| Formula | Symmetry | System | Functional | Remark | Result | measured |
|---|---|---|---|---|---|---|
| amorphous Si–Sr–Al–O (29.8 at.% Si, 2.8 at.% Sr, 2.1 at.% Al and 65.4 at.% O) | - | - | r2SCAN+rVV10 | a learned potential made the glass; the cells have voids; this method failed its lab check; its conductivities tend to be low | Allen-Feldman thermal conductivity (100 K) 0.450 W/(m K); Allen-Feldman thermal conductivity (150 K) 0.626 W/(m K); Allen-Feldman thermal conductivity (200 K) 0.749 W/(m K); Allen-Feldman thermal conductivity (250 K) 0.839 W/(m K); Allen-Feldman thermal conductivity (400 K) 1.00 W/(m K); Allen-Feldman thermal conductivity (500 K) 1.06 W/(m K) | - |
| Ni3In | Pm-3m | -2.4% uniaxial strain along [001] | WC | - | net moment 0.17 μB per atom | - |
| RbHoSnBr₆ | P312, #149 | - | hybrid DFT (HSE06) | 4f levels left out | calculated band gap 4.23 eV | - |
| wurtzite BeO | - | beryllium divacancy | hybrid DFT (HSE06) | v_Be–v_Be(-3) may not be converged; v_Be–v_Be(-4) may not be converged; v_Be–v_Be can rearrange into a lower defect | transition level above valence band (-3/-4) 4.23 eV; transition level below conduction band (-3/-4) 5.34 eV | - |
| Ge₃F₈ | P2₁/c, #14 | F vacancy, site 4e, (x, y, z) = (0.33, 0.19, 0.04), μ limit with the lowest defect E_form | r2SCAN+rVV10 with HSE06 band edges | - | formation energy with Fermi level at valence band top (charge +1) -1.78 eV; formation energy with Fermi level at valence band top (charge 0) 1.49 eV; formation energy with Fermi level at valence band top (charge -1) 3.79 eV | - |
| rutile CrO₂ | - | - | LAK | - | energy of formation -2.22 eV per atom | formation enthalpy = -581.2 kJ/mol |
| LuZn₂ | Imma, #74 | - | DFT (r2SCAN) | - | elastic constant (C11) 168 GPa; elastic constant (C12) 40.3 GPa; elastic constant (C13) 50.4 GPa; elastic constant (C22) 141 GPa; elastic constant (C23) 50.5 GPa; elastic constant (C33) 144 GPa | - |
| Hf₃MnAl₃Si₂ | P6̄2m, #189 | - | DFT (r2SCAN) | - | quadrupole coupling size (Mn) 2.62 MHz; highest NQR line (Mn) 0.701 MHz; field gradient Vzz (Al) -2.18 ×10²¹ V/m²; field gradient's asymmetry (Al) 0.37; quadrupole coupling size (Al) 7.72 MHz; highest NQR line (Al) 2.26 MHz | - |